With DFT-PBEsol, we obtain for tetragonal SnSi5 (I-4m2) a cell volume of 265.7 Å³, a number of formula units Z of 2 and a volume per atom of 22.14 Å³.
Calculations on HoTaO4 (C2/c) with DFT (r2SCAN) yield a volume of the conventional unit cell of 289.9 Å³ and a number of formula units Z of 4.
Calculations on LaPdCuZn (R3m) with DFT (LDA) yield a unit cell volume (hexagonal axes, 12 atoms) of 225.9 Å³.
Calculations on NiCu2 (Cm) with DFT (r2SCAN) yield a volume of the unit cell (12 atoms) of 132.7 Å³.
Calculations on Ca7Ag3N2 (Cmmm) with DFT (r2SCAN) yield a unit cell volume of 564.0 Å³ and a number of atoms in the cell of 24.
Calculations on orthorhombic CdSiAs2 (Pna21) with DFT (r2SCAN) yield a unit cell volume of 384.2 Å³ and a number of atoms in the cell of 16.
Calculations on 3R-NbS2 with r2SCAN+rVV10 yield a conventional cell volume (hexagonal axes, 9 atoms) of 177.6 Å³.
Calculations on PdCo3 (Cmmm) with DFT-PBEsol yield a cell volume V of 92.75 Å³ and a number of atoms in the cell of 8.
Calculations on rhombohedral Sc2CuO (R3m) with DFT-PBEsol yield a volume of the conventional unit cell (hexagonal axes, 12 atoms) of 170.3 Å³.
Calculations on orthorhombic Y3Gd5O12 (I212121) with DFT (r2SCAN) yield a unit-cell volume of 1235 Å³ and a number of formula units Z of 4.
Calculations on rhombohedral CoNbSi (R-3m) with hybrid DFT (HSE06) yield a unit cell volume (hexagonal axes, 18 atoms) of 268.0 Å³ and a volume per atom of 14.89 Å³.
With DFT-PBE, we obtain for monoclinic VBaKSe4 (P21/m) a volume of the unit cell (Z = 2) of 461.3 Å³.